Computed values

hexagonal Sc₃SiN₂ (P6₃/mmc) by r²SCAN → Re εr at 633 nm wavelength -2.0, imaginary part of the dielectric function at 633 nm 12
monoclinic Sc₄BiSb₂Se (P2/m) by r²SCAN → Im ε_inter at ħω = 3 eV 12, Im ε_inter at ħω = 5 eV 7.1
cubic Zr₃Al₂O (P4₁32) by r²SCAN → length of lattice vector a 7.368 Å, ρ 5.707 g/cm^3, mean NN distance 2.442 Å, separation of the closest pair of atoms 2.303 Å
rhombohedral La₄N₃ (R3̄m) by r2SCAN+rVV10 (remark: metallic, and in good metals electrons carry most of the heat) → B/G 3.00, longitudinal sound velocity 4.02 km/s, shear wave velocity 1.93 km/s, Debye-averaged speed of sound 2.17 km/s, Debye temp. 231 K, glass limit of κ_lat 0.56 W/(m K)
orthorhombic V₁₃Pd₃ (Amm2), neutral Va_V (site 2 of 7), 32-atom cell, V-rich by PBEsol → formation enthalpy 2.3 eV
tetragonal La₂Ni₃CuSb₄ (P4̄m2) by r²SCAN → ħω_p (intraband, unscreened) 3.30 eV, lowest bare plasma energy over all polarisations 2.88 eV, ħω of the lowest plasmon 14.68 eV, solar absorptance of an opaque sample 47 %, luminous transmittance of a 10 nm thick film 27 %, bandwidth of hyperbolic dispersion 0.00 eV
LiBaB9O15 (R3c) by r²SCAN → mean Bader charge on lithium atoms 0.92 e, mean Bader charge on barium atoms 1.75 e, mean Bader charge on boron atoms 2.43 e, mean Bader charge on oxygen atoms -1.64 e
ErBiW2O9 (Pnma) by r2SCAN shifted to the HSE06 gap (remark: 4f levels left out) → threshold energy for direct absorption of 1 per micrometer 4.49 eV, calculated E_onset − Eg 0.30 eV, threshold energy for direct absorption of 10 per micrometer 4.98 eV, α at 589 nm (direct transitions only) 0.00 per μm, ideal solar conversion efficiency of a 0.5 micron thick PV cell without phonon-assisted absorption 0.0 %
MnGeBr4 (C2/m) by r2SCAN+U+rVV10 → CBM effective mass 0.56 mₑ
orthorhombic LaNbN₂ (Pnma) by r²SCAN (remark: metallic, and in good metals electrons carry most of the heat) → B/G 1.79, longitudinal sound velocity 6.69 km/s, shear wave velocity 3.78 km/s, Debye-averaged speed of sound 4.21 km/s, Debye temp. 518 K, glass limit of κ_lat 1.4 W/(m K)
Sr2Ni3IrGe4 (P-4m2) by r²SCAN (remark: metallic, and in good metals electrons carry most of the heat) → B/G 1.95, longitudinal sound velocity 4.50 km/s, shear wave velocity 2.49 km/s, Debye-averaged speed of sound 2.77 km/s, Debye temp. 317 K, glass limit of κ_lat 0.78 W/(m K)
trigonal GaAl₅As₄Sb₂ (P3m1) by PBEsol → heat of formation -0.3 eV atom⁻¹